Formula & Space group & Case & Theory & Bulk resistivity at room temperature [μΩ-cm] & observed \\
\hline
L21 YAg$_2$In & - & - & DFT-r2SCAN & 21 & - \\
MoW$_2$ & Cmme, no. 67 & at the lattice parameters of TaW$_2$ & DFT-r2SCAN & 7 & - \\
Hf$_4$SnPN$_2$ & P-6m2, no. 187 & - & DFT-PBEsol & 17 & - \\
Ac$_3$GeSe$_2$ & Immm, no. 71 & - & DFT-r2SCAN & 28 & - \\
HfTiWSi6 & P2 & - & DFT-PBEsol & 17 & - \\
SrMg$_2$Si$_2$ & I4/mmm, no. 139 & - & DFT-PBEsol & 35 & - \\
Ti2MoCu & P4/mmm & on the lattice of Ti2MoAl & DFT-PBEsol & 33 & - \\
TiVGe4 & F222 & - & DFT-PBEsol & 23 & - \\
CoCuIn$_3$ & P3m1, no. 156 & - & DFT-r2SCAN & 11 & - \\
CaZn$_3$Ge & P4mm, no. 99 & - & DFT-PBEsol & 15 & - \\
WMo$_3$ & Fm-3m, no. 225 & - & PBEsol with spin–orbit coupling & 7 & - \\
YNi2GaSi & P4/nmm & - & DFT-r2SCAN & 22 & - \\
Sc$_4$As$_3$Se & Cmmm, no. 65 & - & DFT-r2SCAN & 17 & - \\
ThCu$_2$Si$_2$ & I4/mmm, no. 139 & - & DFT-r2SCAN & 25 & - \\
η-AuSn$_4$ & Ccce, no. 68 & - & PBEsol with spin–orbit coupling & 31 & - \\
cubic NbC & - & - & DFT-r2SCAN & 23 & resistivity = 19 μΩ cm \\
CaIn$_2$Si$_2$ & P-3m1, no. 164 & - & DFT-PBEsol & 35 & - \\
Ni$_3$InAl$_2$ & P4/mmm, no. 123 & - & DFT-r2SCAN & 6 & - \\
ScZrBi & P4/nmm, no. 129 & - & DFT-r2SCAN & 53 & - \\
Zr$_3$Au$_2$In & P4/mmm, no. 123 & - & DFT-r2SCAN & 35 & - \\
GaAs & P63/mmc & on the lattice of AlAs & DFT-PBEsol & 21 & - \\
Hf$_4$BiAsP$_2$ & P-6m2, no. 187 & - & DFT-r2SCAN & 35 & - \\
ScSn$_2$ & I4$_1$/amd, no. 141 & - & DFT-r2SCAN & 31 & - \\
Ca$_2$Tb$_3$Te$_6$ & C2/m, no. 12 & - & DFT-r2SCAN & 38 & - \\
TaMo$_3$ & Immm, no. 71 & - & PBEsol with spin–orbit coupling & 5 & - \\
Al & - & - & DFT-r2SCAN & 2 & resistivity = 2.65 μΩ cm (293 K) \\
Sc3LiIn3Si2 & P-62m & on the lattice of Sc3CuIn3Si2 & DFT-r2SCAN & 36 & - \\